SevenNet-l3i5+D3(BJ) (machine-learned potential) gives HgTe in F-43m, cubic a volume of the unit cell (8 atoms) of 281.2 Å³ and a volume per atom of 35.15 Å³.

r2SCAN gives epsilon-Ti2N in P42/mnm a volume of the unit cell (Z = 2) of 73.62 Å³.

r2SCAN predicts that La3TlGe in P6_3/mmc, hexagonal has a volume of the unit cell of 311.2 Å³ and a number of atoms in the cell of 10.

PBE predicts that fluorite HfO2 has a volume of the unit cell of 131.2 Å³ and a number of atoms in the cell of 12.

r2SCAN+rVV10 gives HfZrSe2S4 in Pm a volume of the unit cell of 346.1 Å³ and a number of formula units Z of 2.

PET-MAD-S 1.6 (machine-learned potential) predicts that Y3CuZrS7 in P63mc has a volume of the unit cell (Z = 2) of 515.3 Å³ and a volume per atom of 21.47 Å³.

r2SCAN predicts that Ga5P3Se2S in Pmm2, orthorhombic has a volume of the unit cell of 241.9 Å³, a number of formula units Z of 1 and a volume per atom of 21.99 Å³.

SevenNet-0 (machine-learned potential) gives KSrTiBiO6 in F-43m, cubic a volume of the unit cell of 547.9 Å³, a number of atoms in the cell of 40 and a volume per atom of 13.70 Å³.

r2SCAN predicts that MgSnSe2 in R-3m has a volume of the unit cell (hexagonal axes) of 289.8 Å³ and a number of atoms in the cell of 12.

PBE gives Ga2InN3 in Immm, orthorhombic a volume of the unit cell (12 atoms) of 131.1 Å³.

r2SCAN gives V3WN4 in P-6m2, hexagonal a volume of the unit cell (Z = 1) of 71.52 Å³.

PET-OMat-S (machine-learned potential) predicts that Pb4CdTeSSe3 in Pm has a volume of the unit cell (Z = 2) of 589.8 Å³.

r2SCAN+rVV10 gives CsYMnSe3 in Cmcm, orthorhombic a volume of the unit cell of 724.1 Å³ and a number of formula units Z of 4.

r2SCAN predicts that CoPt2Ni2Si4 in P3m1, trigonal has a volume of the unit cell of 124.0 Å³ and a number of atoms in the cell of 9.

r2SCAN predicts that Li2Ag5F12 in Pnnn, orthorhombic has a volume of the unit cell (38 atoms) of 514.5 Å³.

EAM (force field) predicts that Co2Ni4CuPt3 in C2, monoclinic has a volume of the unit cell of 237.2 Å³, a number of atoms in the cell of 20 and a volume per atom of 11.86 Å³.

r2SCAN predicts that Sr2Ca2SbBiO in I4mm, tetragonal has a volume of the unit cell (14 atoms) of 397.1 Å³ and a volume per atom of 28.36 Å³.

rigid-ion Morse (force field) predicts that Zn4TiSiO8 in F-43m has a volume of the unit cell (Z = 4) of 558.6 Å³.

r2SCAN gives MgFe2Rh3 in P4/mmm a volume of the unit cell of 83.40 Å³ and a number of atoms in the cell of 6.

HSE06 gives Zn3Sc2Os in P4/mmm a volume of the unit cell (6 atoms) of 101.6 Å³ and a volume per atom of 16.93 Å³.

r2SCAN+rVV10 predicts that Sr8B7O2N11S4 in C2, monoclinic has a volume of the unit cell (64 atoms) of 1059 Å³.

PET-OMat-S (machine-learned potential) gives LiPbTiH6 in P4/nmm, tetragonal a volume of the unit cell (Z = 2) of 209.2 Å³ and a volume per atom of 11.62 Å³.

r2SCAN gives half-Heusler MgCuSn a volume of the unit cell of 235.4 Å³ and a number of formula units Z of 4.

PBEsol gives AlInSb2 in P-4m2, tetragonal a volume of the unit cell of 126.9 Å³ and a number of formula units Z of 1.